Simulation summary

cubic CdSe (space group F4̄3m) / PET-MAD-S 1.6 (machine-learned potential) / volume of the unit cell (Z = 4): 230.9 Å³
Cu₃Al (space group P3̄m1) / SevenNet-0 (machine-learned potential) / volume of the unit cell (Z = 1): 50.19 Å³
LiVPtZn (space group F4̄3m) / PBEsol / volume of the unit cell (16 atoms): 209.9 Å³ / volume per atom: 13.12 Å³
La2AuP2O (space group C2/m) / r2SCAN+rVV10 / volume of the unit cell (24 atoms): 501.6 Å³
Fe₄Ni₃ (space group I4/mmm) / PBEsol / volume of the unit cell (Z = 2): 150.9 Å³
Sc₂ZrN (space group P6₃/mmc) / r2SCAN / volume of the unit cell: 142.5 Å³ / number of formula units Z: 2
NaLi2Sr2GaAs2Te2 (space group P21/c) / r2SCAN+rVV10 / volume of the unit cell (40 atoms): 1064 Å³ / volume per atom: 26.61 Å³
Ga2S3 (space group P-3c1) / r2SCAN+rVV10 / volume of the unit cell: 809.4 Å³ / number of formula units Z: 6
NaSr₂ (space group I4/mmm) / r2SCAN / volume of the unit cell (Z = 2): 300.2 Å³
La₅YO₉ (space group Cm) / MACE-MPA-0 (machine-learned potential) / volume of the unit cell: 483.5 Å³ / number of formula units Z: 2
CdZnO2 (space group R-3m) / r2SCAN / volume of the unit cell (hexagonal axes): 271.5 Å³ / number of formula units Z: 6
RbTlSe (space group R3m) / HSE06 / volume of the unit cell (hexagonal axes): 347.1 Å³ / number of atoms in the cell: 9 / volume per atom: 38.57 Å³
Cu3Sn (space group Pm-3m) / mBEEF / volume of the unit cell: 54.75 Å³ / number of formula units Z: 1 / volume per atom: 13.69 Å³
CsRu₂AsP (space group Cmcm) / HSE06 / volume of the unit cell (Z = 4): 476.0 Å³
CoTi2Al (space group R3m) / PET-OMat-S (machine-learned potential) / volume of the unit cell (hexagonal axes, 12 atoms): 180.5 Å³
Ga₅AlN₆ (space group Cm) / GFN1-xTB (tight binding) / volume of the unit cell (24 atoms): 308.4 Å³
CaTe₂O₇ (space group Imma) / r2SCAN / volume of the unit cell: 533.6 Å³ / number of atoms in the cell: 40 / volume per atom: 13.34 Å³
Al₂RuVO₆ (space group R3) / r2SCAN+U / volume of the unit cell (hexagonal axes): 2234 Å³ / number of formula units Z: 24
body-centered tetragonal ZnO / r2SCAN+rVV10 / volume of the unit cell: 97.76 Å³ / number of formula units Z: 4
Tl₂PdS₂ (space group Cmc2₁) / PBEsol / volume of the unit cell: 473.2 Å³ / number of formula units Z: 4 / volume per atom: 23.66 Å³
Zintl phase NaIn / PBE / volume of the unit cell (16 atoms): 416.1 Å³
NaSb (space group P2₁/c) / r2SCAN+rVV10 / volume of the unit cell (16 atoms): 466.9 Å³ / volume per atom: 29.18 Å³
LaIr2GeSi (space group I4mm) / r2SCAN / volume of the unit cell: 181.7 Å³ / number of atoms in the cell: 10
NaLiTa₂O₆ (space group R32) / PBEsol / volume of the unit cell (hexagonal axes, 30 atoms): 338.9 Å³
NaMoSi2O6 (space group P-1) / r2SCAN / volume of the unit cell (20 atoms): 220.2 Å³ / volume per atom: 11.01 Å³
B2 AgZn / MACE-MPA-0 (machine-learned potential) / volume of the unit cell (2 atoms): 32.18 Å³
MgZnSi₂P₄ (space group P222₁) / r2SCAN / volume of the unit cell: 317.9 Å³ / number of formula units Z: 2 / volume per atom: 19.87 Å³
ScCrF₅ (space group P4/nmm) / r2SCAN+U / volume of the unit cell (Z = 2): 220.4 Å³
CdZnAsI (space group P3m1) / PBE+D3(BJ) / volume of the unit cell (4 atoms): 116.8 Å³
TiPtNi₂Si₄ (space group Pm) / PET-OMat-S (machine-learned potential) / volume of the unit cell: 110.8 Å³ / number of atoms in the cell: 8
GaAl2BAs4 (space group R3m) / LDA / volume of the unit cell (hexagonal axes): 480.7 Å³ / number of formula units Z: 3
ScNb₃O₆ (space group Cm) / r2SCAN / volume of the unit cell: 245.2 Å³ / number of atoms in the cell: 20